Q: What does PBEsol+D3(BJ) give for Al6P2AsSb3 (P3m1)?
A: The unit cell volume is 296.4 Å³ and the number of formula units Z is 1.

Q: What does GGA-PBE give for PbTiBa2O6 (Amm2)?
A: The unit-cell volume is 302.7 Å³ and the number of atoms in the cell is 20.

Task: estimate the GGA-PBEsol result for MgSO4 (anhydrous magnesium sulfate) (I4_1/amd).
Answer: volume of the unit cell 243.9 Å³, number of formula units Z 4 and volume per atom 10.16 Å³

Q: What does GGA-PBEsol give for ZrN (zirconium(III) nitride) (P6_3/mmc)?
A: The unit cell volume (Z = 2) is 49.13 Å³.

Q: What does r²SCAN give for BaHBrCl (Pm)?
A: The unit-cell volume is 217.5 Å³ and the number of atoms in the cell is 8.

Q: What does r²SCAN+rVV10 give for BeZnTe2 (Pna2_1)?
A: The conventional cell volume (Z = 4) is 401.3 Å³.

Q: What does r²SCAN give for rock-salt ThGe?
A: The conventional cell volume (Z = 4) is 226.2 Å³.

Task: estimate the r²SCAN result for HfCu2O5 (P2_1).
Answer: cell volume 741.8 Å³, number of formula units Z 8 and volume per atom 11.59 Å³

Task: estimate the r²SCAN result for SrLa4 (I4/mmm).
Answer: cell volume V 419.0 Å³ and number of formula units Z 2

Task: estimate the r²SCAN result for LaTlTe2 (P6_3/mmc).
Answer: unit cell volume 308.4 Å³ and number of formula units Z 2

Task: estimate the HSE06 result for Sn2In3 (P-3m1).
Answer: conventional cell volume (Z = 1) 145.4 Å³

Q: What does r²SCAN+rVV10 give for Ta3CN (P6_3mc)?
A: The cell volume V (10 atoms) is 123.7 Å³.